DFT results

OsBeGe (I4mm, tetragonal) by r2SCAN with the gap of HSE06, with independent particles -> maximum principal index of refraction at λ = 1550 nm 4.01